[BEEF-vdW] tetragonal HfZr3Cu2 in P4mm, tetragonal: cell volume = 116.9 Å³, number of atoms in the cell = 6